Computed values

PET-MAD-S 1.6+D3(BJ) (machine-learned potential) gives a two-dimensional crystal of S1 Se1 Zr1 (180°-twisted bilayer, Se-on-S stacking) a binding energy per unit area between the two layers of 0.236 J m-2.
GGA-PBE predicts that half-Heusler TiNiSn (F$\bar{4}$3m) has a ΔH$_f$ of -0.53 eV atom⁻¹.
DD-r2SCANH with spin-orbit coupling predicts that monoclinic As2 La1 (Cc) has a difference between the lowest direct and fundamental band gaps (E$_{dir}$ − E$_g$) in DD-r2SCANH of 0.25 eV.
r2SCAN meta-GGA predicts that tetragonal O3 Pb1 Po1 (P4$_1$) has a theoretical density of 8.94 g/cm^3, an energy relative to the most stable decomposition products of 47 meV atom⁻¹ and a cohesive energy E$_c$ of 3.81 eV atom⁻¹.